{"compound": "NaO6Pr2Ru", "space_group": "P21/c", "method": "r2SCAN meta-GGA", "highest spin magnetic moment μ_spin in any atom-centred sphere with 4f moments left out [μB]": 1.59, "average spin splitting in the highest 1 eV of occupied states [eV]": 0.020, "mean spin-splitting energy over the first 1 eV of the unoccupied bands [eV]": 0.010, "energy of the lowest competing magnetic order relative to the lowest altermagnetic order [meV per magnetic atom]": 0.2}
{"compound": "Ba2Mn4O11Tb2", "space_group": "Ibam", "method": "r2SCAN+U", "highest spin magnetic moment μ_spin in any atom-centred sphere with 4f moments left out [μB]": 3.26, "average spin splitting in the highest 1 eV of occupied states [eV]": 0.009, "mean spin-splitting energy over the first 1 eV of the unoccupied bands [eV]": 0.012}